{"compound": "IrY3Si3", "space_group": "#12", "method": "r2SCAN", "remark": "metallic, and in good metals electrons carry most of the heat", "K/G": 1.46, "longitudinal sound velocity [km/s]": 5.70, "transverse acoustic velocity [km/s]": 3.42, "average acoustic velocity [km/s]": 3.78, "Debye temperature (Θ_D) [K]": 413, "minimum lattice thermal conductivity [W/(m K)]": 0.94}